First-principles data

Task: estimate the r²SCAN result for KSCN [Pbcm, no. 57].
Answer: shear modulus G 11 GPa and elastic modulus (E) 27 GPa

Q: What does r²SCAN give for Cu2CdGeSe4 [Pc]?
A: The shear modulus G is 24.4 GPa, the elastic modulus (E) is 64.8 GPa, the Poisson's ratio is 0.33, the crystal density is 5.63 g/cm3, the bulk modulus under hydrostatic loading is 62.4 GPa and the universal anisotropic index is 0.29.
Experimentally, Cu2CdGeSe4 (α, stannite type, I-42m) has a density of 5.45 g/cm³.

Task: estimate the r²SCAN result for Ca3Zn2In [Cmmm].
Answer: shear modulus G 23.1 GPa, elastic modulus (E) 57.4 GPa, Poisson's ratio 0.24, crystal density 3.93 g/cm3, bulk modulus under hydrostatic loading 37.0 GPa and universal anisotropic index 2.0

Q: What does r²SCAN give for Ta4MnFe3 [P4/mmm]?
A: The shear modulus G is 95.6 GPa, the elastic modulus (E) is 251 GPa, the Poisson's ratio is 0.31, the crystal density is 13.7 g/cm3, the bulk modulus under hydrostatic loading is 223 GPa and the universal anisotropic index is 0.18.